First-principles data

r2SCAN + spin-orbit coupling gives electron transport in Pd(SO<sub>4</sub>)<sub>2</sub> in C2/m, No. 12 (remark: The undoped crystal's own electrons and holes change the coefficient by 10 μV/K or more up to 10¹⁸ per cm³ at 900 K, and the second set's often at heavier doping and lower temperature too. Those values hang on the gap, and on giving electrons and holes the same relaxation time. r2SCAN usually makes a gap too narrow. HSE06 gives these bands a gap of 2.83 eV) a peak relaxation-time-normalized power factor at 300 K of 6.5 ×10¹⁰ W/(m K² s), a peak relaxation-time-normalized power factor at 600 K of 11 ×10¹⁰ W/(m K² s) and a peak relaxation-time-normalized power factor at 900 K of 11 ×10¹⁰ W/(m K² s).
DFT-r2SCAN predicts that Ta<sub>2</sub>FeNi<sub>9</sub> in P4/mmm, No. 123 has a principal component of the electric field gradient at the tantalum site of 1.06 ×10²¹ V/m², an EFG asymmetry (Ta) of 0.00, an absolute value of eQV_zz/h at the tantalum nucleus of 81.2 MHz, a highest NQR transition frequency for Ta of 17.4 MHz, a principal component of the electric field gradient at the iron site of 1.10 ×10²¹ V/m² and an EFG asymmetry (Fe) of 0.00.
r2SCAN+rVV10 gives V<sub>2</sub>CSe<sub>2</sub> in P-3m1, No. 164 a highest spin moment in any atom-centred sphere of 0.19 μ_B.
r2SCAN+rVV10 predicts that RbAg2Br4 in P42/mmc has a daylight transmission at 10 nm thickness of 92 %, a hyperbolic window width of 0.78 eV and an average interband contribution to Im(ε) in the 800–2500 nm range of 0.01.
r2SCAN+rVV10 gives amorphous Si57H35C8 at 2.213 g/cm³ (remark: a learned potential made the glass; the alloy has partly unmixed) a constant-volume specific heat (harmonic approximation, 100 K) of 0.342 J/g·K, a constant-volume specific heat (harmonic approximation, 150 K) of 0.523 J/g·K, a constant-volume specific heat (harmonic approximation, 200 K) of 0.668 J/g·K, a constant-volume specific heat (harmonic approximation, 250 K) of 0.777 J/g·K, a constant-volume specific heat (harmonic approximation, 300 K) of 0.862 J/g·K and a constant-volume specific heat (harmonic approximation, 400 K) of 0.980 J/g·K.
DFT-r2SCAN predicts that La<sub>4</sub>Fe<sub>2</sub>Sn<sub>5</sub> in P-1, No. 2 has an average atomic basin volume of lanthanum from Bader analysis of 25.6 Å^3, an average atomic basin volume of iron from Bader analysis of 16.8 Å^3 and an average atomic basin volume of tin from Bader analysis of 33.0 Å^3.
DFT-r2SCAN predicts that Ta<sub>5</sub>Ru<sub>6</sub>Sb in Immm, No. 71 has an elastic tensor component C<sub>11</sub> of 382 GPa, an elastic tensor component C<sub>12</sub> of 176 GPa, an elastic tensor component C<sub>13</sub> of 218 GPa, an elastic tensor component C<sub>22</sub> of 408 GPa, an elastic tensor component C<sub>23</sub> of 199 GPa and an elastic tensor component C<sub>33</sub> of 375 GPa.
Experiment gives Mn5Si3O12 (garnet, Ia-3d) a bulk modulus of 151.6 GPa (single crystal, K0' = 6.4, high-pressure X-ray diffraction). r2SCAN+U gives Mn5Si3O12 in I41/a a first-order pressure coefficient of the electronic gap of 4.1 meV/GPa, a theoretical bandgap volume deformation potential α<sub>V</sub> of -0.64 eV, a theoretical dE_g^dir/d ln V of -0.64 eV, a d ln M/d ln V of 0.06 and a bulk modulus under hydrostatic loading of 156 GPa.
DFT-r2SCAN gives Mg3Hf2Zr2 in Cmmm a principal component of the electric field gradient at the hafnium site of 4.87 ×10²¹ V/m², an EFG asymmetry (Hf) of 0.71, an absolute value of eQV_zz/h at the hafnium nucleus of 397 MHz, a highest NQR transition frequency for Hf of 80.5 MHz, a principal component of the electric field gradient at the zirconium site of -2.09 ×10²¹ V/m² and an EFG asymmetry (Zr) of 0.94.
r2SCAN+rVV10 predicts that R-3m RbNdSe2(10-14) on I-42d CdSnAs2(110) has an interfacial work of separation of 0.54 J/m², a minimum distance across the interface d<sub>min</sub> of 2.68 angstrom and an interface dipole Δ of -1.07 eV.
r2SCAN+rVV10 shifted to the HSE06 gap predicts that K<sub>2</sub>BaCeSe<sub>4</sub> in P2/m, No. 10 has a theoretical offset of the absorption onset above the band gap of 0.42 eV, a lowest photon energy with direct absorption coefficient α<sub>dir</sub> ≥ 10 μm⁻¹ of 2.38 eV, an optical absorption coefficient for vertical transitions at a wavelength of 589 nm of 3.6 per μm and an ideal solar cell efficiency for a 0.5 μm thick absorber with direct absorption only of 17.4 %.
r2SCAN+rVV10 gives CaHf3S6 in R-3 a V/N of 22.8 Å³/atom.